First-principles data

## silicon dioxide [Fd-3m, no. 227]
HSE06 results
formation energy from the elements: -2.92 eV atom⁻¹
measured: formation enthalpy = -905.5 kJ/mol (high cristobalite, 298 K)